hexagonal BaPd₅ [P6/mmm, No. 191]
functional: r2SCAN
magnetic moment per atom: 0.00 μ_B/atom

SnBSe3 [P1], at 600 K
functional: r2SCAN+rVV10
lattice thermal conductivity along the a axis within a single 100 nm grain: 0.75 W/m-K
κ_L along b in a single 100 nm grain: 0.44 W/m-K
intragrain lattice thermal conductivity along c for a grain size of 100 nm: 0.47 W/m-K

orthorhombic magnesium oxide [Ibam, No. 72], for T = 600 K
functional: r2SCAN
κ-weighted median phonon group velocity for transport along the least conductive direction: 3.3 km/s
median lifetime of phonons carrying heat along the worst-conducting direction: 11 ps

Ge2MoO6 [C2/c]
functional: r2SCAN+U
magnetic moment per atom: 0.22 μ_B/atom

monoclinic AsCdPSi [Cc, No. 9], As_Si defect, in the growth limit that most favours this defect
functional: r2SCAN with HSE06 band edges
formation energy in the +1 charge state with the Fermi level at the valence band maximum: 0.23 eV
formation energy in the 0 charge state with the Fermi level at the valence band maximum: 1.38 eV
formation energy in the -1 charge state with the Fermi level at the valence band maximum: 2.88 eV

tetragonal potassium hexachloroniobate(IV) [P4/mnc, No. 128]
functional: rev-vdW-DF2
DOS within ~0.4 eV of E_F: 0.799 states/eV per atom

hexagonal Ga₃Mg₃Rh₂Ru [P-62m, No. 189]
functional: r2SCAN
reflectance at 450 nm: 56 %
reflectance at 550 nm: 54 %
reflectance at 633 nm: 56 %
reflectance at 650 nm: 56 %

Ba4InSbO8 [Cmmm], at 300 K
functional: r2SCAN
cubic-to-harmonic force ratio in percent at classical thermal displacements: 16
4ph percentage of the scattering rate of heat-carrying modes: 14
tunnelling contribution as a percentage of thermal conductivity: 8

Tl2TiI2Br4 [I4/mmm]
functional: r2SCAN+rVV10
calculated VBM–CBM gap: 1.19 eV

triclinic Mg₄N₄Ti [P-1, No. 2], Hᵢ defect, in the growth limit that most favours this defect
functional: r2SCAN with HSE06 band edges
formation energy in the +1 charge state with the Fermi level at the valence band maximum: -1.12 eV
formation energy in the -1 charge state with the Fermi level at the valence band maximum: 2.97 eV

tetragonal InLa₂NSr [P4/mmm, No. 123]
functional: HISS
mean atomic volume: 27.6 Å3/atom

amorphous Si43N29H28 at 2.331 g/cm³
functional: r2SCAN with HSE06's shift
remark: a learned potential made the glass; this method failed a lab check: refractive index
refractive index at 633 nm: 2.578